DFT results

Compound, Space group, Theory, 400–700 nm absorption cross section per volume of a sphere in water in the small-particle limit [μm²/μm³], 700–1350 nm absorption cross section per volume of a sphere in water in the small-particle limit [μm²/μm³]
ScZrZnAl, #99, r2SCAN meta-GGA, 13, 3.7
Zr2Ir3Al9, #63, r2SCAN meta-GGA, 9.9, 2.8
MgPd6Au5, Cmmm, r2SCAN meta-GGA, 21, 4.7
CaPd2Al5, #71, r2SCAN meta-GGA, 16, 5.1
Ca6AgZn, #139, r2SCAN meta-GGA, 63, 4.8
CoPd3, #166, r2SCAN meta-GGA, 15, 3.1
Mo2GaB, #194, r2SCAN meta-GGA, 9.4, 4.2
Ba2Ga2Sn3, #12, r2SCAN meta-GGA, 13, 3.9